First-principles data

Task: estimate the r2SCAN result for orthorhombic Ge1 La2 Si2 in Cmcm.
Answer: resistivity times mean free path along worst axis 51.8 ×10⁻¹⁶ Ω m² and spin polarisation of current -8 %

Task: estimate the r2SCAN result for ilmenite NaBiO3 in R-3.
Answer: mean on site force constant (Na) 49 N/m, mean on site force constant (Bi) 454 N/m and mean on site force constant (O) 173 N/m

Q: What does r2SCAN+rVV10 with HSE06 band edges give for the MgGeP₂(110)/MgSiAs₂(110) heterointerface (remark: not checked against measurements)?
A: The valence offset (film less substrate) is -0.37 eV and the conduction offset (film less substrate) is -0.04 eV.

Q: What does PET-OMat-S (machine-learned potential) give for NiPt4Al5 in P4/mmm?
A: The lowest optical phonon at the zone centre (negative if imaginary) is 41.47 cm⁻¹.

Task: estimate the PBEsol result for trigonal Al4 N3 P1 in P3m1 (at 3 GPa).
Answer: lowest optical phonon at the zone centre (negative if imaginary) 94.69 cm⁻¹

Task: estimate the r2SCAN with spin–orbit coupling result for rhombohedral Cd1 Hg1 S1 Se1 in R3m.
Answer: r2SCAN gap with the coupling 0.13 eV

Q: What does HSE06 give for the inner-shell 3d5/2 electrons of Zr atoms in WC-type ZrTe?
A: The binding energy from the Fermi level is 178.99 eV.

Q: What does r2SCAN+rVV10 give for Sr3AlN3 in C2/m?
A: The net magnetic moment is 0.00 μB/atom.

Q: What does r2SCAN give for orthorhombic Al1 Ga4 La1 in Cmcm?
A: The formation energy is -0.36 eV/atom.

Q: What does r2SCAN+rVV10 give for amorphous Hf70Al23Ta7 oxide (remark: a learned potential made the glass)?
A: The electronic dielectric constant is 4.08 and the static dielectric constant is 17.8.

Task: estimate the r2SCAN result for orthorhombic Co2 In1 Y6 in Immm.
Answer: states at the Fermi level 0.67 per eV per atom

Q: What does r2SCAN+rVV10 with HSE06 band edges give for the TiO₂(101) (I4₁/amd)/Ca₂Al₂O₅(010) heterointerface?
A: The valence offset (film less substrate) is -0.858 eV and the conduction offset (film less substrate) is -2.55 eV.

Task: estimate the r2SCAN+rVV10 result for orthorhombic ordered Zr₀.₇₅Ti₀.₂₅Te₅ in Amm2.
Answer: nearest neighbours (Te–Te) 2.71 Å, nearest neighbours (Ti–Te) 2.88 Å and nearest neighbours (Zr–Te) 2.96 Å

Task: estimate the r2SCAN result for tetragonal Ag1 Au4 Ca2 Ga3 in P4̄m2.
Answer: resistivity times mean free path along worst axis 20.0 ×10⁻¹⁶ Ω m²

Q: What does r2SCAN give for monoclinic Co1 La4 Pd1 in C2/c?
A: The volume is 28.6 Å³/atom.

Task: estimate the r2SCAN+rVV10 result for tetragonal Bi2 Ca1 K2 Yb1 in P4̄m2.
Answer: elastic constant (C11) 37.9 GPa, elastic constant (C12) 4.5 GPa, elastic constant (C13) 13.7 GPa, elastic constant (C33) 32.9 GPa, elastic constant (C44) 6.7 GPa and elastic constant (C66) 14.1 GPa

Q: What does r2SCAN give for orthorhombic Ir1 Rh1 Ru1 Ta1 in Pmmm?
A: The electrons per atom (filled shells, Ta 5d) is 3.8, the band centre from the Fermi level (filled shells, Ta 5d) is -3.22 eV, the electrons per atom (filled shells, Ru 4d) is 7.2, the band centre from the Fermi level (filled shells, Ru 4d) is -2.63 eV, the electrons per atom (filled shells, Rh 4d) is 8.2 and the band centre from the Fermi level (filled shells, Rh 4d) is -3.08 eV.

Q: What does HSE06 give for monoclinic La1 N1 O5 Ta2 in Pc?
A: The calculated least direct gap is 3.74 eV, the calculated band gap with spin-orbit coupling is 3.52 eV and the calculated least direct gap with spin-orbit coupling is 3.71 eV.

Q: What does SevenNet-l3i5 (machine-learned potential) give for tetragonal Hf1 Mo1 Ru1 Ta1 in P4mm?
A: The formation energy is -0.41 eV/atom.

Q: What does r2SCAN+rVV10 give for orthorhombic Cs2 Mn1 Te2 in Ibam?
A: The highest phonon frequency is 197 cm-1, the highest longitudinal phonon frequency at gamma is 197 cm-1, the mean phonon frequency is 85 cm-1, the Debye temperature of the mean phonon frequency is 163 K, the widest phonon gap is 28 cm-1 and the zero point energy is 15.8 meV/atom.

Task: estimate the PBEsol+DMFT result for orthorhombic Fe4 Ge2 Sc3 Si2 in Immm (remark: not the ground state).
Answer: largest lasting moment of a d shell in the paramagnet 1.105 μB and largest instantaneous moment of a d shell 2.016 μB

Task: estimate the r2SCAN result for tetragonal Ge4 Ir3 Ni1 Sr2 in P4̄m2.
Answer: net magnetic moment 0.05 μB/atom

Q: What does revTPSS give for hexagonal Ag1 Sn1 in P6₃/mmc?
A: The volume is 22.4 Å³/atom.

Task: estimate the DD-r2SCANH with spin-orbit coupling result for hexagonal Cu1 Ge1 S7 Y3 in P6₃.
Answer: calculated band gap 3.04 eV
Experiment gives Cu1 Ge1 S7 Y3 (P63) a band gap of 2.12 eV (hexagonal, approximate).